Sr2Ag2Zn15 (#166); r²SCAN; optical reflectivity R at 450 nm 69 %; optical reflectivity R at 550 nm 70 %; optical reflectivity R at 633 nm 68 %; optical reflectivity R at 650 nm 69 %
Ti3Pd4 (#148); r²SCAN; optical reflectivity R at 450 nm 45 %; optical reflectivity R at 550 nm 50 %; optical reflectivity R at 633 nm 49 %; optical reflectivity R at 650 nm 49 %
Hf6BP2 (#189); r²SCAN; optical reflectivity R at 450 nm 56 %; optical reflectivity R at 550 nm 57 %; optical reflectivity R at 633 nm 58 %; optical reflectivity R at 650 nm 58 %
Sr2AuZn4Sn3 (#115); r²SCAN; optical reflectivity R at 450 nm 56 %; optical reflectivity R at 550 nm 55 %; optical reflectivity R at 633 nm 52 %; optical reflectivity R at 650 nm 50 %
Ba2SrAg6 (#191); r²SCAN; optical reflectivity R at 450 nm 54 %; optical reflectivity R at 550 nm 61 %; optical reflectivity R at 633 nm 60 %; optical reflectivity R at 650 nm 60 %
YSc4Cu5 (#123); r²SCAN; optical reflectivity R at 450 nm 30 %; optical reflectivity R at 550 nm 41 %; optical reflectivity R at 633 nm 46 %; optical reflectivity R at 650 nm 47 %
Rh5Zn (#123); r²SCAN; optical reflectivity R at 450 nm 73 %; optical reflectivity R at 550 nm 77 %; optical reflectivity R at 633 nm 78 %; optical reflectivity R at 650 nm 78 %
Ca6Mg23 (#225); r²SCAN; optical reflectivity R at 450 nm 79 %; optical reflectivity R at 550 nm 80 %; optical reflectivity R at 633 nm 80 %; optical reflectivity R at 650 nm 80 %
Mg5Ag4In (#123); r²SCAN; optical reflectivity R at 450 nm 81 %; optical reflectivity R at 550 nm 83 %; optical reflectivity R at 633 nm 82 %; optical reflectivity R at 650 nm 81 %
Sc4GaSiC2 (#187); r²SCAN; optical reflectivity R at 450 nm 43 %; optical reflectivity R at 550 nm 52 %; optical reflectivity R at 633 nm 57 %; optical reflectivity R at 650 nm 57 %
BaIr2Zn (R3m); r²SCAN; optical reflectivity R at 450 nm 44 %; optical reflectivity R at 550 nm 45 %; optical reflectivity R at 633 nm 44 %; optical reflectivity R at 650 nm 46 %
Ti5RhGa6 (#71); r²SCAN; optical reflectivity R at 450 nm 46 %; optical reflectivity R at 550 nm 51 %; optical reflectivity R at 633 nm 55 %; optical reflectivity R at 650 nm 55 %
V6MnSi (#200); r²SCAN; optical reflectivity R at 450 nm 57 %; optical reflectivity R at 550 nm 63 %; optical reflectivity R at 633 nm 64 %; optical reflectivity R at 650 nm 65 %
Ba2Pd3ZnGa4 (#115); r²SCAN; optical reflectivity R at 450 nm 56 %; optical reflectivity R at 550 nm 70 %; optical reflectivity R at 633 nm 66 %; optical reflectivity R at 650 nm 67 %
HfIrPd2 (#123); r²SCAN; optical reflectivity R at 450 nm 61 %; optical reflectivity R at 550 nm 54 %; optical reflectivity R at 633 nm 51 %; optical reflectivity R at 650 nm 50 %
TiIrGa2 (#63); r²SCAN; optical reflectivity R at 450 nm 51 %; optical reflectivity R at 550 nm 49 %; optical reflectivity R at 633 nm 55 %; optical reflectivity R at 650 nm 56 %
Ba3SrAg4 (Pmm2); r²SCAN; optical reflectivity R at 450 nm 46 %; optical reflectivity R at 550 nm 51 %; optical reflectivity R at 633 nm 55 %; optical reflectivity R at 650 nm 56 %
ZrRuRhAl (#216); r²SCAN; optical reflectivity R at 450 nm 39 %; optical reflectivity R at 550 nm 43 %; optical reflectivity R at 633 nm 54 %; optical reflectivity R at 650 nm 54 %
Sc3PdGaAl2Ge2 (#38); r²SCAN; optical reflectivity R at 450 nm 50 %; optical reflectivity R at 550 nm 51 %; optical reflectivity R at 633 nm 51 %; optical reflectivity R at 650 nm 51 %
IrPd2Al3 (#123); r²SCAN; optical reflectivity R at 450 nm 31 %; optical reflectivity R at 550 nm 46 %; optical reflectivity R at 633 nm 54 %; optical reflectivity R at 650 nm 55 %
CaRhGe2 (#63); r²SCAN; optical reflectivity R at 450 nm 41 %; optical reflectivity R at 550 nm 47 %; optical reflectivity R at 633 nm 55 %; optical reflectivity R at 650 nm 55 %
AgAu6Al2 (C2/m); r²SCAN; optical reflectivity R at 450 nm 72 %; optical reflectivity R at 550 nm 78 %; optical reflectivity R at 633 nm 80 %; optical reflectivity R at 650 nm 80 %
HfTaSn (#139); r²SCAN; optical reflectivity R at 450 nm 49 %; optical reflectivity R at 550 nm 49 %; optical reflectivity R at 633 nm 52 %; optical reflectivity R at 650 nm 52 %
CaPtAl3 (#62); r²SCAN; optical reflectivity R at 450 nm 48 %; optical reflectivity R at 550 nm 52 %; optical reflectivity R at 633 nm 54 %; optical reflectivity R at 650 nm 54 %
CePd2Zn3 (#191); r²SCAN; optical reflectivity R at 450 nm 43 %; optical reflectivity R at 550 nm 57 %; optical reflectivity R at 633 nm 63 %; optical reflectivity R at 650 nm 64 %
Rh4CuZn3 (#139); r²SCAN; optical reflectivity R at 450 nm 54 %; optical reflectivity R at 550 nm 50 %; optical reflectivity R at 633 nm 50 %; optical reflectivity R at 650 nm 52 %
Sc8AsP3Se4 (R-3m); r²SCAN; optical reflectivity R at 450 nm 32 %; optical reflectivity R at 550 nm 28 %; optical reflectivity R at 633 nm 26 %; optical reflectivity R at 650 nm 25 %
CaPt4In6 (#121); r²SCAN; optical reflectivity R at 450 nm 59 %; optical reflectivity R at 550 nm 52 %; optical reflectivity R at 633 nm 46 %; optical reflectivity R at 650 nm 46 %
NiCu5In2 (#123); r²SCAN; optical reflectivity R at 450 nm 55 %; optical reflectivity R at 550 nm 58 %; optical reflectivity R at 633 nm 72 %; optical reflectivity R at 650 nm 73 %
SrCaAgGa (#38); r²SCAN; optical reflectivity R at 450 nm 49 %; optical reflectivity R at 550 nm 55 %; optical reflectivity R at 633 nm 67 %; optical reflectivity R at 650 nm 68 %
LaScAgAl (#216); r²SCAN; optical reflectivity R at 450 nm 50 %; optical reflectivity R at 550 nm 42 %; optical reflectivity R at 633 nm 49 %; optical reflectivity R at 650 nm 51 %
Ca2RuGaN (P4/mmm); r²SCAN; optical reflectivity R at 450 nm 67 %; optical reflectivity R at 550 nm 68 %; optical reflectivity R at 633 nm 65 %; optical reflectivity R at 650 nm 65 %